DFT results

formula & space group & case & functional & remark & result \\
\hline
CrMoSiO6 & P4_2nm & - & r2SCAN+U & - & CBM effective mass 2.50 m_0 \\
SrAu4Al8Si & I4/mmm & - & r2SCAN & - & mean Bader effective charge Q_B of Sr 1.38 e; mean Bader effective charge Q_B of Au -3.45 e; mean Bader effective charge Q_B of Al 1.80 e; mean Bader effective charge Q_B of Si -1.96 e \\
WSeS & P-3m1 & W vacancy, in the growth that favours it most & r2SCAN+rVV10 with HSE06 band edges & - & formation energy in the +2 charge state with the Fermi level at the valence band maximum 4.89 eV; formation energy in the +1 charge state with the Fermi level at the valence band maximum 4.09 eV; formation energy in the 0 charge state with the Fermi level at the valence band maximum 4.02 eV; formation energy in the -1 charge state with the Fermi level at the valence band maximum 4.46 eV; formation energy in the -2 charge state with the Fermi level at the valence band maximum 5.41 eV; formation energy in the -3 charge state with the Fermi level at the valence band maximum 6.79 eV \\
Ba3Sn2 & P4_32_12 & at 300 K & r2SCAN & - & wavenumber below which modes carry 50% of the heat in a polycrystal with 100 nm grains 29 cm⁻¹; wavenumber below which modes carry 90% of the heat in a polycrystal with 100 nm grains 68 cm⁻¹ \\
Sr2CaSnO & P4/mmm & - & HSE06 & - & theoretical SOC-corrected band gap 0.00 eV \\
K3Nb3O6(BO3)2 & P31m & - & r2SCAN & - & NN B–O separation 1.37 angstrom; NN Nb–O separation 1.84 angstrom; NN K–O separation 2.76 angstrom \\
Fe4Co8AlSi3 & R-3m & - & r2SCAN & - & K_0 226 GPa \\
K2SnP2O7 & P2_1/c & - & r2SCAN & - & B/G 1.75; P-wave velocity V_P 4.18 km s⁻¹; transverse speed of sound 2.38 km s⁻¹; average acoustic velocity 2.64 km s⁻¹; T_Debye 312 K; minimal lattice thermal conductivity (k_min) 0.78 W/m-K \\
zinc blende boron arsenide & - & As self-interstitial (As(i)) & r2SCAN with HSE06 band edges & - & number of unpaired electrons per defect of charge +1 0.00; number of unpaired electrons per defect of charge 0 1; number of unpaired electrons per defect of charge -1 0.00 \\
Hg2STe & R3m & - & PBEsol & without LO-TO splitting & highest optical phonon frequency at Γ 239 cm⁻¹ \\
m-hafnium oxide & - & Al on the Hf site paired with Si on the Hf site (Al(Hf)–Si(Hf)) & HSE06 & the host may rearrange around Al_Hf–Si_Hf(+1) & total magnetic moment in charge state +1 2 μB \\
Rh2ZnGa & Fm-3m & - & r2SCAN & - & mean Rh Bader volume 16.1 Å³; mean Zn Bader volume 10.2 Å³; mean Ga Bader volume 10.9 Å³ \\
amorphous GeTeSe (atomic ratio Ge:Te:Se = 26:22:52) & - & - & r2SCAN+rVV10 & a learned potential made the glass; this method failed its lab check; its conductivities tend to be low & Allen-Feldman thermal conductivity at 300 K 0.126 W/m-K; thermal diffusivity κ/(ρc) at 300 K 0.104 mm²/s \\
CuZn3Al12 & P4/mmm & - & r2SCAN & - & mean Bader effective charge Q_B of Cu -0.93 e; mean Bader effective charge Q_B of Zn -0.63 e; mean Bader effective charge Q_B of Al 0.23 e \\
Ag7PdF12 & R-3 & - & r2SCAN & - & slope of ln(magnetic moment) vs. ln(volume) -0.65; bulk modulus (K) 32.2 GPa \\
Ti3SeS5 & R3 & - & r2SCAN+D3(BJ) & - & mass density 3.611 g/cc; average nearest-neighbor distance 2.425 angstrom; cell parameter a 5.932 angstrom; lattice parameter c 17.33 angstrom; average distance from the Ti site to its 6 nearest neighbors 2.437 angstrom \\